Computed values

| compound | space group | method | result |
|---|---|---|---|
| ScAsSe2Te | R3m | DFT-LDA | unit-cell volume (hexagonal axes) 352.9 Å³; number of atoms in the cell 15; volume per atom 23.52 Å³ |
| Ir$_3$PdCu$_2$ | P4mm | r2SCAN meta-GGA | unit-cell volume 81.18 Å³; number of formula units Z 1 |